Calculated properties

1. SnV2O5 (space group Cmcm): r2SCAN+U+rVV10 density 5.13 g/cm³, energy above competing phases 56 meV/atom
2. (001) Sr2HfGeO6 surface (space group P4/mmm), HfO2-terminated, with SrO beneath, from the bulk band edges: DFT (r2SCAN) surface electron affinity 2.48 eV
3. I8BrCl3 (space group P1), -0.75% biaxial strain in the (100) plane: HSE06+D3(BJ) calculated band gap 2.35 eV
4. α-zinc pyrovanadate (space group C2/c), at 300 K: DFT (r2SCAN) lattice thermal conductivity 2.3 W/(m K), isotopically pure lattice thermal conductivity 2.3 W/(m K), lattice thermal conductivity in 100 nm grains 1.9 W/(m K), lattice thermal diffusivity 0.98 mm²/s, isochoric heat capacity 2.34 MJ/(m³ K), heat capacity weighted anharmonic linewidth percent of frequency 4.2
5. SrZrO3 (space group Pnma), +6.75% shear strain between [010] and [100]: DFT (r2SCAN) lowest optical phonon at the zone centre (negative if imaginary) 78.25 cm⁻¹, mean electronic relative permittivity 4.261, long-wavelength refractive index (mean over directions) 2.064
6. Cs3RbZn2Ge2 (space group Pm): DFT (r2SCAN) volume 37.7 Å³/atom
7. Pb7Sn3 (space group C2/m), +2% biaxial strain in the (001) plane, other dimensions held: DFT (PBEsol) mean distance to the nearest neighbour 3.419 Å, shortest distance from Pb to its first shell of neighbours 3.392 Å, longest distance from Pb to its first shell of neighbours 3.554 Å
8. C24H18CuN8O2 (space group P-1): hybrid DFT (HSE06) calculated band gap 2.70 eV
9. film of orthorhombic Cu2SnTe3(010) on SiC(110) [F-43m]: r2SCAN+rVV10 with HSE06 band edges (remark: this method failed a lab check: a barrier's change between two metals on one substrate) electron barrier -0.03 eV, hole barrier 2.25 eV
10. C22H16CoN14S2 (space group P-1): r2SCAN+rVV10 shifted to the HSE06 gap refractive index at 589 nm (at 14° from a) 1.67, refractive index at 589 nm (at 18° from b) 1.81, refractive index at 589 nm (at 10° from c) 1.98
11. ZrFeGe2 (space group Pbam): DFT (r2SCAN) density 7.64 g/cm³, energy above competing phases 9 meV/atom, cohesive energy 5.01 eV/atom, states at Fermi level 0.46 per eV per atom
12. YRh2Ge2 (space group I4/mmm), inner-shell 3d electrons of Rh atoms, reference: rhodium, in space group 225: DFT (r2SCAN) binding energy from the Fermi level 307.34 eV, binding energy shift 0.14 eV, initial state part of the shift -0.12 eV, screening part of the shift 0.27 eV
13. alpha-BiBO: DFT (r2SCAN) calculated least direct gap with spin-orbit coupling 4.27 eV
14. I-4 Cu2ZnSnSe4(100) on Fd-3m ZnCr2O4(100): r2SCAN+rVV10 shortest distance across 1.97 Å, interface dipole -0.99 eV
15. LuCdAsSe (space group Pnma), neutral selenium monovacancy (VSe), Se-rich: r2SCAN+rVV10 formation energy 3.44 eV
16. V3WRh6 (space group P21/m): DFT (r2SCAN) states at Fermi level with spin-orbit coupling 0.80 per eV per atom, cohesive energy with spin-orbit coupling 5.64 eV/atom
17. Y2O2(O2) (space group C2/m): DFT (r2SCAN) lattice thermal conductivity in its best direction at 600 K by the Boltzmann equation in r2SCAN 8.55 W/(m K)
18. RbSr2USe5 (space group Immm): r2SCAN+rVV10 magnetic moment 0.00 μB/atom
19. ScMg5Ag6 (space group Immm): DFT (r2SCAN) states at the Fermi level per eV per atom of its element (Sc 3d) 1.44, states at the Fermi level per eV per atom of its element (Ag 4d) 0.037
20. HfTiIrCu (space group F-43m): DFT (r2SCAN) plasma frequency 3.92 eV, rms Fermi velocity 3.24 ×10⁵ m/s, resistivity times mean free path 11.5 ×10⁻¹⁶ Ω m², spin polarisation of current -6 %
21. In0.8125Ga0.1875As0.8125Sb0.1875/InAlAs (In fraction 0.6875) heterojunction on In0.625Al0.375As(001): HSE06 + spin-orbit coupling electron barrier from the first layer into the second 0.366 eV, hole barrier from the first layer into the second 0.425 eV, calculated first layer's gap 0.198 eV, calculated second layer's gap 0.990 eV
22. InF3 (indium(III) fluoride) (space group R-3c), (0001) slab, terminated by half a layer of F, with In beneath: DFT (r2SCAN) calculated gap at face 3.78 eV
23. amorphous In56Al39Si5 oxide: r2SCAN with HSE06's shift (remark: a learned potential made the glass) refractive index at 633 nm 1.904
24. Co3Ni (space group P63/mmc): DFT (r2SCAN) bulk modulus 228 GPa